Simulation summary

V2Ti6C3N4 (I4/mmm), dilute-limit Cu incorporation by r2SCAN => heat of solution of Cu 2.64 eV, heat of solution of Cu at saturation 2.64 eV, change of volume by one atom of Cu -0.1 Å³, excess of the heat at saturation over that from the element 0.00 eV